DFT results

[r²SCAN+U] orthorhombic CoMg₁₄CuO₁₆ (Pmmm, no. 47): maximum spin moment within an atomic sphere = 2.58 μ_B
[HSE06 hybrid DFT] trigonal CoSrO₆Br (P312, no. 149), uniaxial strain ε = +1% along [0001]: calculated energy gap = 2.85 eV
[r2SCAN meta-GGA] BaPd3As2 (C2/m): 5d-projected local density of states at the Fermi level per eV per barium atom = 0.40, 4d-projected local density of states at the Fermi level per eV per palladium atom = 0.40, 4s-projected local density of states at the Fermi level per eV per arsenic atom = 0.036, 4p-projected local density of states at the Fermi level per eV per arsenic atom = 0.55
[r2SCAN meta-GGA] orthorhombic Zn₅La₂Ge₃ (Ibam, no. 72): 450 nm reflectance = 56 %, 550 nm reflectance = 55 %, 633 nm reflectance = 57 %, 650 nm reflectance = 57 %
[r²SCAN+U] CsLaCuO3 (C2/m): volume per atom = 17.4 Å^3/atom
[HSE06 hybrid DFT] cubic RuLuNaH₆ (F4̄3m, no. 216): calculated min. direct gap = 4.09 eV, calculated Eg (with SOC) = 4.00 eV
[HSE06 hybrid DFT] hexagonal ZnCaOS(112̄0) (P6₃mc, no. 186), ZnCaOS-terminated, with ZnCaOS beneath, from the bulk band edges: CBM depth below vacuum = 1.66 eV
[r2SCAN meta-GGA] orthorhombic Ag₅SbS₄Br₂ (Amm2, no. 38): effective mass of electrons = 0.25 m0